| Compound | Space group | Theory | Remark | Result |
|---|---|---|---|---|
| Cr2SeS2 | C2/m | r2SCAN | - | cell volume V (Z = 4) 358.2 Å³ |
| SnGeS2Se2 | C2 | PBEsol | - | cell volume V (12 atoms) 293.6 Å³ |
| Cd6S5Te | R3 | PBEsol | - | cell volume V (hexagonal axes) 942.5 Å³; number of atoms in the cell 36; volume per atom 26.18 Å³ |
| RhSF | P21/c | r2SCAN | - | cell volume V 173.4 Å³; number of formula units Z 4; volume per atom 14.45 Å³ |
| La2SbTe | R-3m | LDA | - | cell volume V (hexagonal axes) 390.2 Å³; number of atoms in the cell 12; volume per atom 32.52 Å³ |
| In3GaSe3S | R3m | r2SCAN+D3(BJ) | - | cell volume V (hexagonal axes) 659.6 Å³; number of formula units Z 3; volume per atom 27.48 Å³ |
| K3BiCd2O6 | C2/m | r2SCAN | - | cell volume V 366.0 Å³; number of formula units Z 2 |
| KNa2BP2 | I4/mmm | r2SCAN+rVV10 | - | cell volume V 303.7 Å³; number of atoms in the cell 12; volume per atom 25.31 Å³ |
| NaEuRhH6 | F-43m | r2SCAN | - | cell volume V (Z = 4) 394.2 Å³ |
| Sn2TaS3Te3 | P3m1 | rVV10 | - | cell volume V 239.6 Å³; number of atoms in the cell 9 |
| ScFe48Sn15 | Fmm2 | r2SCAN | - | cell volume V 3635 Å³; number of atoms in the cell 256; volume per atom 14.20 Å³ |
| Sn3BiSbSe6 | P312 | r2SCAN | - | cell volume V 323.2 Å³; number of atoms in the cell 11; volume per atom 29.38 Å³ |
| WMoSe4 | Pm | GFN1-xTB (tight binding) | doubtful: it relaxed to a cell whose proportions differ from the given one's by over 8% | cell volume V 461.4 Å³; number of formula units Z 4 |
| potassium hexachlorostannate | P2_1/c | PET-OMat-S (machine-learned potential) | - | cell volume V 564.3 Å³; number of formula units Z 2 |
| Sr3PbCu2O4F4 | Amm2 | SevenNet-l3i5 (machine-learned potential) | - | cell volume V 421.1 Å³; number of atoms in the cell 28; volume per atom 15.04 Å³ |
| Pb3Ge2Sn | P3m1 | PET-OMat-S (machine-learned potential) | - | cell volume V (12 atoms) 414.6 Å³ |
| Ca7ScAs2 | R-3m | r2SCAN | - | cell volume V (hexagonal axes, 30 atoms) 1101 Å³ |
| WTa2V3C3 | P3m1 | PBEsol | - | cell volume V 107.3 Å³; number of atoms in the cell 9 |
| Cd3Ga3Si2SbO14 | P321 | PBEsol | - | cell volume V 277.2 Å³; number of atoms in the cell 23 |
| PdCo3 | Pm-3m | PBE | - | cell volume V (4 atoms) 48.52 Å³ |
| Cr2CoAl2Si4 | I4/mmm | r2SCAN | - | cell volume V (18 atoms) 216.7 Å³ |
| δ-zinc chloride | - | r2SCAN | - | cell volume V 302.9 Å³; number of formula units Z 4 |
| HfMoCN | P3m1 | PBEsol | - | cell volume V 89.08 Å³; number of formula units Z 2; volume per atom 11.13 Å³ |
| HfMoCSi | R3m | r2SCAN | - | cell volume V (hexagonal axes) 170.7 Å³; number of formula units Z 3; volume per atom 14.22 Å³ |
| barium hexafluorosilicate | Fm-3m | PBEsol | - | cell volume V 620.6 Å³; number of formula units Z 4 |
| CaPdTe | Pnma | PBE | - | cell volume V (12 atoms) 281.0 Å³ |
| Ca4YIr | I4/m | r2SCAN | - | cell volume V 429.8 Å³; number of atoms in the cell 12 |
| In7RhGeO8 | F-43m | r2SCAN | - | cell volume V 1044 Å³; number of formula units Z 4 |
| Ru3Pt | Pm-3m | PBEsol | - | cell volume V (4 atoms) 54.80 Å³ |
| MgZnGe | F-43m | AM05 | - | cell volume V (12 atoms) 223.0 Å³ |
| Sr8V6O19 | Amm2 | r2SCAN | - | cell volume V 837.5 Å³; number of formula units Z 2 |
| Ba7Ga2(PO4)6 | R3 | r2SCAN | - | cell volume V (hexagonal axes) 1877 Å³; number of formula units Z 3 |